First-principles data

Compound & Space group & Theory & Calculated bandgap [eV] & measured \\
\hline
rock-salt lead selenide & Fm-3m & HSE & 0.83 & band gap = 0.26 eV (halite, 298 K) \\